According to r²SCAN+rVV10, La4SnTe2S (Imma) has a DOS at EF with SOC of 0.45 per eV per atom.
At the r2SCAN level, YNi2Al10 (Cmcm) shows a D(EF) of 0.45 per eV per atom.